Q: What does PET-OMAD-S (machine-learned potential) give for In2Pb5 [R-3m]?
A: The unit-cell volume (hexagonal axes, Z = 3) is 609.4 Å³.

Task: estimate the PET-OMat-S (machine-learned potential) result for ordered CdTe0.5S0.5 [P4/mmm].
Answer: unit-cell volume (4 atoms) 100.5 Å³

Task: estimate the HSEsol result for RbCuMg3Te4 [C2/m].
Answer: conventional cell volume (Z = 4) 1239 Å³

Task: estimate the DFT (PBEsol) result for Au4Ni2Li3 [C2/m].
Answer: cell volume (Z = 2) 251.8 Å³ and volume per atom 13.99 Å³

Task: estimate the DFT (PBEsol) result for Cd3Ag3In2 [Fmmm].
Answer: volume of the unit cell (Z = 4) 624.0 Å³ and volume per atom 19.50 Å³

Q: What does DFT (r2SCAN) give for Ni4Si3As [Pm]?
A: The cell volume V is 99.52 Å³ and the number of formula units Z is 1.

Task: estimate the DFT (PBE) result for LuScTaNbO8 [P2].
Answer: unit-cell volume (Z = 1) 148.0 Å³ and volume per atom 12.33 Å³

Task: estimate the MS1 result for ZrW2Si6 [C222].
Answer: volume of the conventional unit cell (18 atoms) 256.8 Å³

Task: estimate the PET-OMat-S (machine-learned potential) result for GaInBN3 [P3m1].
Answer: unit cell volume (Z = 1) 66.86 Å³ and volume per atom 11.14 Å³

Task: estimate the DFT (r2SCAN) result for Zr2TiMoN4 [P2/m].
Answer: unit-cell volume (8 atoms) 87.42 Å³

Task: estimate the DFT (PBE) result for In6As4SbP [Cm].
Answer: volume of the conventional unit cell (24 atoms) 723.6 Å³

Task: estimate the hybrid DFT (HSE06) result for NaRbK2OI2 [I4mm].
Answer: unit cell volume 491.0 Å³ and number of atoms in the cell 14